Simulation summary

Q: What does HSE give for SrGa2Ge2O8 (space group P21/c)?
A: The cell volume (52 atoms) is 775.8 Å³.

Task: estimate the GGA-PBEsol result for the hafnium titanium nitride HfTi2N3 (space group I4/mmm).
Answer: unit cell volume (Z = 2) 121.4 Å³

Task: estimate the rSCAN result for the yttrium silver silicide Y2AgSi (space group Fm-3m).
Answer: conventional cell volume (16 atoms) 360.0 Å³ and volume per atom 22.50 Å³

Task: estimate the HISS result for intermetallic Ba2Sr3Pd (space group C2/m).
Answer: unit cell volume 630.7 Å³ and number of formula units Z 2

Task: estimate the GGA-PBEsol result for the mercury magnesium telluride HgMg7Te8 (space group Pm).
Answer: cell volume V (16 atoms) 536.7 Å³

Q: What does r²SCAN give for Mg1 O3 S1 (space group R-3)?
A: The unit-cell volume (hexagonal axes) is 1063 Å³ and the number of formula units Z is 18.

Q: What does r2SCANh give for the strontium magnesium cadmium sulfide SrMg8Cd15S24 (space group P1)?
A: The volume of the conventional unit cell is 1186 Å³, the number of atoms in the cell is 48 and the volume per atom is 24.70 Å³.

Task: estimate the N12 result for the scandium tantalum cobalt silicide ScTaCoSi2 (space group C2/m).
Answer: volume of the conventional unit cell 288.6 Å³ and number of formula units Z 4